Calculated properties

We ran SevenNet-0 (machine-learned potential) on orthorhombic Sn2In2Ag2Au3 [Imm2] and found that its unit-cell volume (18 atoms) is 431.5 Å³.

We ran GFN1-xTB (tight binding) on Ga3AlP4 [Pmm2] and found that its unit-cell volume is 177.7 Å³, its number of formula units Z is 1 and its volume per atom is 22.22 Å³.

We ran optPBE-vdW on La2NP [P4/nmm] and found that its unit-cell volume is 195.8 Å³ and its number of atoms in the cell is 8.

When rhombohedral SbGa4PAs4 [R3m] is calculated with PET-MAD-S 1.6 (machine-learned potential), the unit-cell volume (hexagonal axes) is 726.6 Å³ and the number of atoms in the cell is 30.

When trigonal Cd2CaP2 [P-3m1] is calculated with GGA-PBEsol, the unit-cell volume is 108.5 Å³ and the number of formula units Z is 1.

When orthorhombic ordered InAs0.8P0.2 [Imm2] is calculated with r2SCAN meta-GGA, the unit-cell volume (20 atoms) is 558.4 Å³.

We ran HSE06+D3(BJ) on monoclinic C34H24O2 [C2/c] and found that its unit-cell volume (240 atoms) is 2278 Å³.

When hexagonal AlSc2 [P63/mmc] is calculated with SCAN, the unit-cell volume is 127.2 Å³, the number of formula units Z is 2 and the volume per atom is 21.20 Å³.

We ran r2SCAN meta-GGA on orthorhombic InCa4Si3 [Pmm2] and found that its unit-cell volume (Z = 1) is 204.9 Å³ and its volume per atom is 25.61 Å³.

We ran r2SCAN+rVV10 on Mg4S3Br2 [P-3m1] and found that its unit-cell volume is 182.4 Å³ and its number of atoms in the cell is 9.

We ran DFT-LDA on AlGa4P4Sb [R3m] and found that its unit-cell volume (hexagonal axes) is 638.2 Å³ and its number of formula units Z is 3.

We ran r2SCAN meta-GGA on rhombohedral Sc2SiTe [R-3m] and found that its unit-cell volume (hexagonal axes) is 278.1 Å³ and its number of atoms in the cell is 12.

We ran r2SCAN+rVV10 on triclinic C10H6AgNO2 [P-1] and found that its unit-cell volume (80 atoms) is 800.0 Å³ and its volume per atom is 10.00 Å³.

When Ag2AlGaS4 [I-42m] is calculated with GGA-PBEsol, the unit-cell volume (16 atoms) is 332.3 Å³.

When monoclinic Zn2SrCs2S4 [C2/m] is calculated with optB88-vdW, the unit-cell volume is 507.6 Å³, the number of atoms in the cell is 18 and the volume per atom is 28.20 Å³.

We ran GGA-PBEsol on In4AlPAs4 [I-4m2] and found that its unit-cell volume is 528.9 Å³ and its number of formula units Z is 2.

When hexagonal SnAu2Sb [P-6m2] is calculated with r2SCAN meta-GGA, the unit-cell volume is 93.81 Å³, the number of formula units Z is 1 and the volume per atom is 23.45 Å³.

We ran r2SCAN+D3(BJ) on monoclinic AgSrI2Br [C2] and found that its unit-cell volume (20 atoms) is 711.2 Å³.

When orthorhombic Re3VB2 [Fmm2] is calculated with r2SCAN meta-GGA, the unit-cell volume (Z = 4) is 268.8 Å³ and the volume per atom is 11.20 Å³.

We ran r2SCAN+rVV10 on orthorhombic Cd7HfSb16 [I222] and found that its unit-cell volume (48 atoms) is 1477 Å³.

We ran DFT-LDA on rhombohedral ordered Zn0.75Cd0.25Cl2 [R-3m] and found that its unit-cell volume (hexagonal axes) is 747.9 Å³, its number of atoms in the cell is 36 and its volume per atom is 20.77 Å³.

When rhombohedral HfCaN2 [R-3m] is calculated with GGA-PBEsol, the unit-cell volume (hexagonal axes) is 153.1 Å³ and the number of formula units Z is 3.

We ran r2SCAN+U on tetragonal CdCuO2 [I4/mcm] and found that its unit-cell volume is 190.2 Å³ and its number of formula units Z is 4.

We ran r2SCAN meta-GGA on monoclinic Ti3AlS6 [C2/c] and found that its unit-cell volume (Z = 4) is 716.8 Å³.

When rhombohedral Cu4MgO5 [R-3m] is calculated with GGA-PBEsol (remark: doubtful), the unit-cell volume (hexagonal axes, Z = 3) is 276.9 Å³.

When hexagonal AlCu5 [P-62m] is calculated with r2SCAN meta-GGA, the unit-cell volume is 71.07 Å³, the number of atoms in the cell is 6 and the volume per atom is 11.84 Å³.

We ran GGA-PBEsol on PtNi2 [Immm] and found that its unit-cell volume (6 atoms) is 72.47 Å³.

When monoclinic Zn2S3 [P21] is calculated with r2SCAN+rVV10, the unit-cell volume (80 atoms) is 1674 Å³ and the volume per atom is 20.93 Å³.

We ran DFT-LDA on 4H-tin(IV) sulfide and found that its unit-cell volume is 130.4 Å³ and its number of formula units Z is 2.

When TiIn2 [I4/mmm] is calculated with GGA-PBEsol, the unit-cell volume (Z = 2) is 123.6 Å³.

We ran r2SCAN meta-GGA on MgTi2O2(PO4)2 [Fdd2] and found that its unit-cell volume is 1417 Å³ and its number of atoms in the cell is 120.

When Ca3IrZn2 [Pnma] is calculated with GGA-PBEsol, the unit-cell volume is 593.3 Å³ and the number of formula units Z is 4.